Rb2AlBS4 in Fddd, No. 70 by r2SCAN+rVV10 => average Bader charge of Rb 0.84 e, average Bader charge of Al 2.35 e, average Bader charge of B 1.52 e, average Bader charge of S -1.39 e
Ni2In-type Rb2S by r2SCAN+rVV10 => average Bader charge of Rb 0.76 e, average Bader charge of S -1.53 e
orthorhombic NaNH2 by r2SCAN meta-GGA => average Bader charge of Na 0.85 e, average Bader charge of N -1.42 e, average Bader charge of H 0.28 e
BaMg4Au2 in P42/mnm, No. 136 by r2SCAN meta-GGA => average Bader charge of Ba 1.23 e, average Bader charge of Mg 1.21 e, average Bader charge of Au -3.03 e